First-principles data

Task: estimate the r2SCAN+rVV10 result for C5H4BaN2O5 in P-1.
Answer: hole effective mass at 2° from the a axis 6.6 mₑ

Q: What does r2SCAN meta-GGA give for CaSeO4 in P6_422?
A: The mh* (ab plane) is 5.6 mₑ and the c-axis hole effective mass is 4.5 mₑ.

Task: estimate the r2SCAN meta-GGA result for gallium selenide (Ga4Se3) in Pnnm.
Answer: hole effective mass along [010] 0.21 mₑ, c-axis hole effective mass 0.87 mₑ and hole mass along the a-axis 1.2 mₑ

Task: estimate the r2SCAN+rVV10 result for AcPtI in P-3m1.
Answer: mh* (ab plane) 1.0 mₑ and c-axis hole effective mass 6.7 mₑ